Calculated properties

compound & space group & case & functional & ρ_0λ along c [10⁻¹⁶ Ω m²] \\
\hline
ZnAl & R-3m & - & BEEF-vdW & 6.108 \\
Cd₃Sb₂ & P-3m1, No. 164 & at the lattice parameters of In₃Sb₂ & PBEsol & 22.79 \\
Ga₂Pd₂ScY & P-3m1, No. 164 & - & r2SCAN & 10.33 \\
SnAuBa & P6₃/mmc, No. 194 & - & r2SCAN & 66.74 \\
Al₂AgAu & P4/mmm, No. 123 & - & r2SCAN & 19.11 \\
InCaGe & P6₃/mmc, No. 194 & - & r2SCAN & 16.94 \\